Simulation summary

Task: estimate the PET-OMat-S (machine-learned potential) result for Zn₅Cu₄Ba₂ in C2/m.
Answer: conventional cell volume (Z = 2) 466.1 Å³ and volume per atom 21.19 Å³

Task: estimate the MACE-MPA-0 (machine-learned potential) result for Ca2MnO4 in I4/mmm (remark: not the ground state).
Answer: conventional cell volume 168.8 Å³ and number of formula units Z 2

Task: estimate the r2SCAN result for Sr₂CN₂F₂ in P3̄m1.
Answer: conventional cell volume 117.7 Å³ and number of formula units Z 1

Q: What does r2SCAN give for PtZn₃O₅ in Pmma?
A: The conventional cell volume (Z = 2) is 203.8 Å³.

Q: What does PBEsol give for fluorite-type In₂Pt?
A: The conventional cell volume (Z = 4) is 258.9 Å³.

Q: What does vdW-DF3-opt2 give for cubic RuSe₂?
A: The conventional cell volume is 212.8 Å³ and the number of atoms in the cell is 12.

Q: What does MS2 give for ZnMgK₂As₂ in P4̄m2?
A: The conventional cell volume (6 atoms) is 151.7 Å³ and the volume per atom is 25.28 Å³.

Task: estimate the r2SCAN+rVV10 result for Ag2Pd3Te8 in C2/m.
Answer: conventional cell volume 675.2 Å³ and number of formula units Z 2

Task: estimate the r2SCAN+rVV10 result for ErLiTe₂ in R3̄m.
Answer: conventional cell volume (hexagonal axes, 12 atoms) 335.2 Å³ and volume per atom 27.93 Å³

Task: estimate the r2SCAN result for SrRuO3 in C2/m.
Answer: conventional cell volume (20 atoms) 256.2 Å³

Q: What does r2SCAN give for Ba3Ca2Au3 in Cmcm?
A: The conventional cell volume is 1119 Å³ and the number of formula units Z is 4.

Task: estimate the PBE result for WSi₂C₃ in P3m1.
Answer: conventional cell volume 68.16 Å³, number of atoms in the cell 6 and volume per atom 11.36 Å³

Task: estimate the PBEsol result for Al₄ScY₃Ge₄ in Cm.
Answer: conventional cell volume (24 atoms) 463.0 Å³ and volume per atom 19.29 Å³

Q: What does WC give for CaRh2 in Fd-3m?
A: The conventional cell volume is 417.7 Å³, the number of formula units Z is 8 and the volume per atom is 17.40 Å³.

Q: What does LDA give for CdAg₂GeSe₂Te₂ in C2?
A: The conventional cell volume (16 atoms) is 443.3 Å³.

Task: estimate the r2SCAN+rVV10 result for CsCu2NbTe4 in Pna21.
Answer: conventional cell volume 1014 Å³ and number of formula units Z 4

Q: What does r2SCAN+rVV10 give for AlIn₂AsP₂ in Cmc2₁?
A: The conventional cell volume (Z = 4) is 586.6 Å³ and the volume per atom is 24.44 Å³.

Task: estimate the r2SCAN result for ScCdCsSe₃ in Cmcm.
Answer: conventional cell volume (Z = 4) 721.0 Å³

Task: estimate the r2SCAN+U result for BaCoF6 in R-3m.
Answer: conventional cell volume (hexagonal axes, Z = 3) 325.2 Å³ and volume per atom 13.55 Å³

Q: What does PBEsol give for PtPd₃S₄ in Fmmm?
A: The conventional cell volume is 587.5 Å³ and the number of atoms in the cell is 32.

Task: estimate the r2SCAN result for Li2Pt3Al6 in P-3m1.
Answer: conventional cell volume 162.6 Å³ and number of atoms in the cell 11

Q: What does rev-vdW-DF2 give for GeI₂ in R3̄m?
A: The conventional cell volume (hexagonal axes, Z = 6) is 643.7 Å³.

Q: What does r2SCAN give for Bi₂Ba₄S in C2/m?
A: The conventional cell volume (14 atoms) is 580.4 Å³.

Q: What does PBE give for vacancy-ordered double perovskite TiK₂Cl₆?
A: The conventional cell volume (36 atoms) is 1005 Å³ and the volume per atom is 27.91 Å³.